Computed values

Crystal	Space group	System	measured	Theory	Remark	Result
SbSF	Pnma	-	-	r2SCAN+rVV10	-	hole mass (along c) 0.80 m_e; hole mass (along b) 2.4 m_e; hole mass (along a) 2.4 m_e
Tl3Sr2US6	C2/m	-	-	r2SCAN+rVV10	-	magnetic moment 0.00 μB/atom
Co2O3	Pbca	-	Co2O3 (phase not stated): density 5.18 g/cm³ (given as specific gravity)	r2SCAN+U	-	shear modulus 178 GPa; Young's modulus 440 GPa; Poisson ratio 0.24; density 6.60 g/cm³; hydrostatic bulk modulus 279 GPa; universal anisotropy index 0.14
Pt2CdCu	P4mm	on the lattice of Pt2AuCu	-	HSE06	-	computed band gap 0.00 eV
Ti4Co6Rh2In3Ge	R-3m	double counting: fixed, bands: r2scan, kelvin: 600	-	r2SCAN+DMFT at 600 K with a fixed double counting, paramagnetic	-	paramagnet's gap by DMFT 0.0 eV
CaV2O5	P2_1/m	-	-	r²SCAN	-	computed widest gap near the Fermi level 2.020 eV; computed gap between filled and empty levels 1.163 eV
Ca3Al2Ge2	Immm	-	-	HSE06 + SOC	-	undoped Seebeck coefficient with scattering by density of states (300 K) -10 μV/K; undoped Seebeck coefficient with scattering by density of states (600 K) -11 μV/K
Zr–Nb–Ti–O glass (15.7 at.% Zr, 11 at.% Nb, 4.7 at.% Ti and 68.5 at.% O)	-	-	-	r2SCAN+rVV10	a learned potential made the glass	harmonic heat capacity (500 K) 0.584 J/(g K); harmonic heat capacity (600 K) 0.604 J/(g K)
Cs2RbNbSe3Te	Cm	-	-	r²SCAN	doubtful	hole mass (harmonic mean over directions) 2.065 m_e
Mg2Rh4Pt2B	I4/mmm	-	-	r²SCAN	-	interband ε2 (0.5 eV) 116; interband ε2 (0.75 eV) 78; interband ε2 (1 eV) 54; interband ε2 (1.25 eV) 32; interband ε2 (1.5 eV) 21; interband ε2 (2 eV) 17
Ba2HfReN5	Imma	-	-	r²SCAN	-	volume 16.6 Å³/atom
FrBrCl	C2/m	-	-	PET-MAD-S 1.6+D3(BJ) (machine-learned potential)	-	lowest optical phonon at the zone centre (negative if imaginary) 27.40 cm⁻¹
Sc2O2Se	P6_3/mmc	electrons	-	r2SCAN + SOC	-	Seebeck coefficient at 300 K (doping 1e+18 per cm³) -525 μV/K; Seebeck coefficient at 300 K (doping 1e+19 per cm³) -329 μV/K; Seebeck coefficient at 300 K (doping 1e+20 per cm³) -148 μV/K; Seebeck coefficient at 300 K (doping 1e+21 per cm³) -39 μV/K
Rb3BiS3	P213	-	-	r2SCAN+rVV10	-	mean Bader basin volume (Rb) 28.3 Å³; mean Bader basin volume (Bi) 33.0 Å³; mean Bader basin volume (S) 38.2 Å³
CdCo3Ge2	P6/mmm	-	-	HSE06	-	magnetic moment 0.76 μB/atom
RhAsTe	P213	-	-	r2SCAN+D3(BJ)-ATM	doubtful	mean electronic relative permittivity 21.63; long-wavelength refractive index (mean over directions) 4.651